First-principles data

FePdSb4 (P2/m)
functional: r2SCAN meta-GGA
D(E_F) with spin-orbit interaction: 0.22 per eV per atom

Cu2O3 (Fdd2), interstitial Cu, in equilibrium with the phases into which the crystal would decompose
functional: r2SCAN with HSE06 band edges
remark: further charges may be stable
energy of formation for net charge +3 with the electron chemical potential at the VBM: -1.87 eV
energy of formation for net charge +2 with the electron chemical potential at the VBM: -1.33 eV

Sc4Se5 (C2/c)
functional: r2SCAN+rVV10
theoretical density: 4.85 g cm⁻³
energy above the convex hull of competing phases: -3 meV per atom
cohesion energy: 5.35 eV atom⁻¹
electronic DOS g(E_F): 0.40 per eV per atom

V3Mo3Si2 (R32)
functional: r2SCAN meta-GGA
density of electronic states g(E) within roughly 0.2 eV on either side of the Fermi level: 0.392 states/eV per atom

Ta4Nb (I4/m)
functional: r2SCAN meta-GGA
D(E_F): 1.29 per eV per atom

CdZnTe2 (R3m), substitutional Li impurity at the Zn site (Li_Zn)
functional: r2SCAN+rVV10 with HSE06 band edges
charge-state transition level (0/1-) referenced to the VBM: 0.06 eV
charge-state transition level (0/1-) under the CBM: 1.62 eV

Y3Ir2Si (Pnma)
functional: r2SCAN meta-GGA
unscreened plasma frequency: 2.53 eV
RMS Fermi velocity: 2.78 ×10⁵ m/s
ρλ: 22.8 ×10⁻¹⁶ Ω m²
ω_p,min: 1.84 eV
plasma frequency along the direction where it is highest: 3.35 eV
ρ × λ (best axis): 13.5 ×10⁻¹⁶ Ω m²

K2Tl3InCl6 (C2)
functional: r2SCAN+SOC
formation enthalpy: -1.44 eV atom⁻¹

Sr2Ag3AlGe4 (P-4m2)
functional: r2SCAN meta-GGA
number of electrons in occupied 4p states per Ge atom: 3.3
band center ε_4p − E_F of occupied Ge states: -2.75 eV

Na3Ba2YbBiSb2 (Amm2)
functional: r2SCAN+rVV10
main component V_zz of the EFG tensor at Ba: 9.70 ×10²¹ V/m²
asymmetry parameter η of the Ba EFG tensor: 0.15
absolute value of the nuclear quadrupole coupling constant of barium: 55.3 MHz
highest NQR transition frequency for Ba: 27.8 MHz
main component V_zz of the EFG tensor at Bi: -13.8 ×10²¹ V/m²
asymmetry parameter η of the Bi EFG tensor: 0.09

Ca3CoIrO6 (C2/c)
functional: r2SCAN+U
calculated volume deformation potential of the minimum direct band gap: 0.43 eV
log-log slope of magnetic moment versus volume: 0.01
B: 127 GPa

Ag3NbSe2S2 (Cmm2), vacancy on the Ag sublattice (V_Ag), site 4c at 0.25 0.25 0.5, in the growth that favours it most
functional: r2SCAN+rVV10 with HSE06 band edges
remark: further charges may be stable
energy of formation for net charge -1 with the electron chemical potential at the VBM: 1.35 eV